Calculated properties

Compound	Symmetry	System	Method	Remark	Result
CaAl2C2	P-3m1, #164	(0001)-plane biaxial strain: -3.6%	mBEEF	-	atomic volume 12 Å³ per atom
amorphous Ge34Te57S9	-	-	r2SCAN with HSE06's shift	a learned potential made the glass	refractive index at 1550 nm 4.180
Mg2ZnAs2	Ibam, #72	uniaxial strain ε = +3% along [001]	DFT (r2SCAN)	-	strain energy per atom 2.116 meV atom⁻¹; applied uniaxial stress (σ > 0 for tension) 1.085 GPa
Ca2Ru2GeSi	P4mm	-	DFT (r2SCAN)	-	ε_2^inter(3 eV) 11; ε_2^inter(5 eV) 8.4